Computed values

Task: estimate the SevenNet-0 (machine-learned potential) result for YScO4 in Cm.
Answer: bulk modulus 117 GPa

Q: What does r2SCAN+rVV10 give for Pr₃CCl₅ in C2/c?
A: The bulk modulus is 39 GPa.

Q: What does MACE-MPA-0 (machine-learned potential) give for Na₂PtO₃ in C2/m?
A: The bulk modulus is 87 GPa.

Task: estimate the r²SCAN result for Ca₄AuTe₃ in Pm3̄m.
Answer: bulk modulus 39 GPa

Task: estimate the GGA-PBEsol result for V₂CrIr₉ in P4/mmm.
Answer: bulk modulus 351 GPa

Q: What does r²SCAN give for Ba₂Bi₂O₅ in P2₁/c?
A: The bulk modulus is 48 GPa.

Task: estimate the r2SCAN+rVV10 result for Ba₃Zn₂Bi₄ in C2/m.
Answer: bulk modulus 33 GPa

Task: estimate the r²SCAN result for EuCu4Sn2 in I4/mcm.
Answer: bulk modulus 90 GPa

Q: What does r²SCAN give for Cd₄SiS₆ in Cc?
A: The bulk modulus is 42 GPa.

Q: What does r2SCAN+U give for CaCrF₅ in C2/c?
A: The bulk modulus is 81 GPa.

Task: estimate the r2SCAN+rVV10 result for HfOS in R3̄m.
Answer: bulk modulus 55 GPa

Q: What does r2SCAN+rVV10 give for AgNb2Se4 in Pmc21?
A: The bulk modulus is 62 GPa.

Q: What does PET-OMAD-S (machine-learned potential) give for AgAl₃P₂Se₂ in P4̄m2?
A: The bulk modulus is 70 GPa.

Q: What does r2SCAN+rVV10 give for MgTe in R3m?
A: The bulk modulus is 38 GPa.

Q: What does r2SCAN+rVV10 give for AgSbTe in P3m1?
A: The bulk modulus is 46 GPa.

Task: estimate the PET-OMat-S+D3(BJ) (machine-learned potential) result for ScIn₂N₃ in P3̄m1.
Answer: bulk modulus 182 GPa

Task: estimate the r²SCAN result for Sr₃GeO₅ in P4/ncc.
Answer: bulk modulus 54 GPa

Q: What does r²SCAN give for Na₁₄Cd₃Sb₄O₂₀ in P1?
A: The bulk modulus is 83 GPa.

Q: What does MACE-MPA-0 (machine-learned potential) give for Pd₃AlGa₂O₆ in C2/m?
A: The bulk modulus is 109 GPa.

Q: What does r²SCAN give for Ca₂Pd₃AgAl₄ in P4̄m2?
A: The bulk modulus is 89 GPa.

Q: What does r²SCAN give for Zn₃SiAs₂Se₂ in P4̄m2?
A: The bulk modulus is 71 GPa.

Q: What does r²SCAN give for Y2MgCu2 in Cmmm?
A: The bulk modulus is 59 GPa.

In experiments on AgGaSe2 (I-42d), the bulk modulus is 65 GPa (chalcopyrite).
Task: estimate the r²SCAN result for chalcopyrite AgGaSe₂.
Answer: bulk modulus 58 GPa

Q: What does GGA-PBEsol give for Co2Ni3 in I4/mmm (remark: doubtful: it relaxed to a cell whose proportions differ from the given one's by over 8%)?
A: The bulk modulus is 236 GPa.

Q: What does r2SCAN+U+rVV10 give for FeTeCl7 in P1?
A: The bulk modulus is 12 GPa.

Task: estimate the r²SCAN result for Ba₃RuO₆ in P2₁/c.
Answer: bulk modulus 96 GPa

Task: estimate the r²SCAN result for NiPd₂Pt₂ in I4/mmm.
Answer: bulk modulus 219 GPa

Task: estimate the SevenNet-l3i5 (machine-learned potential) result for SrPtNi4 in P-6m2.
Answer: bulk modulus 126 GPa

Task: estimate the r²SCAN result for YCuZnSi2 in I-4m2.
Answer: bulk modulus 110 GPa

Q: What does r²SCAN give for Zr₅Mn in Cmmm?
A: The bulk modulus is 106 GPa.

Q: What does r2SCAN+rVV10 give for NaLi₂Ga₂O₃(BO₃) in Cmc2₁?
A: The bulk modulus is 96 GPa.

Task: estimate the r2SCAN+rVV10 result for Ba₃AsS in P2₁/m.
Answer: bulk modulus 31 GPa